Simulation summary

Q: What does EAM (force field) give for TaPt [Pm-3m]?
A: The volume of the conventional unit cell is 35.16 Å³, the number of atoms in the cell is 2 and the volume per atom is 17.58 Å³.

Task: estimate the r2SCAN+D3(BJ) result for ruthenium tetraoxide [No. 15].
Answer: cell volume 295.1 Å³ and number of atoms in the cell 20

Task: estimate the r2SCAN+SOC result for Pd₈PtLa₃ [No. 166].
Answer: volume of the unit cell (hexagonal axes, Z = 3) 691.3 Å³ and volume per atom 19.20 Å³

Q: What does r2SCAN+rVV10 give for Sn₃ZrS₇Te [No. 156]?
A: The unit-cell volume (Z = 1) is 289.3 Å³.

Q: What does DFT-HSE06 give for CdLiSeH [No. 166]?
A: The cell volume V (hexagonal axes) is 459.1 Å³ and the number of atoms in the cell is 24.

Q: What does BEEF-vdW give for Al₃Ni₄Ti [No. 139]?
A: The cell volume V (Z = 2) is 201.0 Å³ and the volume per atom is 12.56 Å³.

Task: estimate the DFT-HSE06 result for Sn₂Ge₃Se₄Te [No. 8].
Answer: unit cell volume 525.8 Å³ and number of atoms in the cell 20

Q: What does DFT-r2SCAN give for Zr3GaN [Cmcm]?
A: The conventional cell volume is 343.2 Å³, the number of atoms in the cell is 20 and the volume per atom is 17.16 Å³.